Compound	Symmetry	Method	Result
Mg₂AgAl₂	C2/m	r²SCAN	energy above the ground-state hull 86 meV per atom; cohesive energy per atom 2.72 eV/atom; electronic DOS g(EF) 0.30 per eV per atom; band-structure Sommerfeld coefficient γ_band 3.55 mJ/(mol K²); density ρ 3.78 g/cc
Sr6Au3N	P21/c	r²SCAN	energy above the ground-state hull 47 meV per atom; cohesive energy per atom 3.25 eV/atom; electronic DOS g(EF) 0.43 per eV per atom; band-structure Sommerfeld coefficient γ_band 10.1 mJ/(mol K²); density ρ 5.99 g/cc; DFT+SOC formation energy -0.669 eV/atom
Zr₂Ir₂Sn	P4/mbm	r²SCAN	energy above the ground-state hull 62 meV per atom; cohesive energy per atom 6.60 eV/atom; electronic DOS g(EF) 0.21 per eV per atom; band-structure Sommerfeld coefficient γ_band 2.45 mJ/(mol K²); density ρ 11.99 g/cc; DFT+SOC formation energy -0.814 eV/atom
Ba₃IrZn₂	Pnma	r²SCAN	energy above the ground-state hull 31 meV per atom; cohesive energy per atom 2.96 eV/atom; electronic DOS g(EF) 0.77 per eV per atom; band-structure Sommerfeld coefficient γ_band 10.92 mJ/(mol K²); density ρ 5.95 g/cc; DFT+SOC formation energy -0.252 eV/atom
YRu₂B₂	Fddd	r²SCAN	energy above the ground-state hull 0.0 meV per atom; cohesive energy per atom 6.44 eV/atom; electronic DOS g(EF) 0.26 per eV per atom; band-structure Sommerfeld coefficient γ_band 3.10 mJ/(mol K²); density ρ 7.28 g/cc
Ca₂Al₇	R3̄m	r²SCAN	energy above the ground-state hull 23 meV per atom; cohesive energy per atom 3.48 eV/atom; electronic DOS g(EF) 0.40 per eV per atom; band-structure Sommerfeld coefficient γ_band 8.55 mJ/(mol K²); density ρ 2.46 g/cc
ZrGeAs	Pnma	r²SCAN	energy above the ground-state hull 116 meV per atom; cohesive energy per atom 4.92 eV/atom; electronic DOS g(EF) 0.49 per eV per atom; band-structure Sommerfeld coefficient γ_band 3.42 mJ/(mol K²); density ρ 6.96 g/cc
ScIr₃B₄	P6₃/m	r²SCAN	energy above the ground-state hull 0.0 meV per atom; cohesive energy per atom 6.90 eV/atom; electronic DOS g(EF) 0.11 per eV per atom; band-structure Sommerfeld coefficient γ_band 2.08 mJ/(mol K²); density ρ 12.84 g/cc; DFT+SOC formation energy -0.617 eV/atom